DFT results

Cu2Mg2P4Sr3 in P-3m1, (0001) face, top layer Mg, then P by r2SCAN → surface energy 0.77 J/m2
In2IrLa5 in Pbam by r2SCAN → interband ε2 (0.5 eV) 75, interband ε2 (0.75 eV) 48, interband ε2 (1 eV) 32, interband ε2 (1.25 eV) 27, interband ε2 (1.5 eV) 21, interband ε2 (2 eV) 17
Al3Ga2Zr in C2/c by r2SCAN → permittivity at 633 nm (ε1) 0.99, permittivity at 633 nm (ε2) 34
usovite (Al2Ba2CaF14Mg), (001) face, top layer a half layer of Ca, then F, from the bulk band edges by r2SCAN → surface electron affinity -0.31 eV
KNa2Sc2TiSe6 in C2/m by r2SCAN → formation energy -1.70 eV/atom
NpOsSi in Pnma by r2SCAN → mean Bader charge (Np) 1.27 e, mean Bader charge (Os) -1.42 e, mean Bader charge (Si) 0.14 e
LaSnZn in P6_3/mmc by r2SCAN → field gradient Vzz (La) 2.07 ×10²¹ V/m², field gradient's asymmetry (La) 0.00, quadrupole coupling size (La) 10.3 MHz, highest NQR line (La) 2.21 MHz, field gradient Vzz (Zn) 1.92 ×10²¹ V/m², field gradient's asymmetry (Zn) 0.00
Ir2Si in Pnma, (001) face, 15.3 Å film by N12 → surface energy 2.38 J/m2